DFT results

Compound, Space group, System, Theory, Remark, Result
tetragonal CaMgP, I4/mmm, -, r²SCAN, -, absorption of a small sphere in water (400 to 700 nm) 10 μm²/μm³; absorption of a small sphere in water (700 to 1350 nm) 1.9 μm²/μm³
CdZn2SeTe2, P3m1, -, r²SCAN, without LO-TO splitting, highest zone-center phonon 215 cm⁻¹
trigonal Zr4SnSe5Te5, P3m1, "Te-site Bi (BiTe) (site 5 of 5), 1 in every 15 substituted", rVV10, -, substitution energy 1.58 eV
Bi2TaNbO8, P-1, 2 + 2 superlattice, MACE-MPA-0 (machine-learned potential), -, shear modulus (Hill average) 44.21 GPa; Young's modulus (Hill average) 114.6 GPa; Poisson's ratio (Hill average) 0.297; longitudinal speed of sound in a polycrystal 4.327 km/s; transverse speed of sound in a polycrystal 2.327 km/s; elastic Debye temperature 321.7 K
L21 Co2TaGa, -, -, r²SCAN with spin–orbit coupling, -, "orbital moments (spins along a, Co) 0.049 μB; orbital moments (spins along a, Ta) 0.002 μB"
CaAgSeF, P4/nmm, -, r²SCAN, -, bulk modulus 66 GPa
hexagonal CsKPo2, P-6m2, -, r²SCAN+rVV10, -, states at Fermi level with spin-orbit coupling 0.25 per eV per atom
Ce2AgP2N, C2/m, -, r²SCAN, -, nearest neighbours (P–P) 2.19 Å; nearest neighbours (Ce–N) 2.30 Å; nearest neighbours (Ag–P) 2.45 Å
triclinic Pd8BiSe2, P-1, -, r²SCAN, -, nearest neighbours (Pd–Se) 2.44 Å; nearest neighbours (Pd–Bi) 2.74 Å
trigonal CoAl4Cu3, P3m1, -, PET-OMat-S (machine-learned potential), -, lowest optical phonon at the zone centre (negative if imaginary) 48.30 cm⁻¹
tetragonal V5Ga3, I4/mcm, -, r²SCAN, -, elastic constant (C11) 290 GPa; elastic constant (C12) 53.2 GPa; elastic constant (C13) 61.6 GPa; elastic constant (C33) 257 GPa; elastic constant (C44) 71.8 GPa; elastic constant (C66) 106 GPa
tetragonal TaNi2Cu, I-4m2, -, GGA-PBEsol, -, phonon-limited resistivity at 300 K 63.9 μΩ cm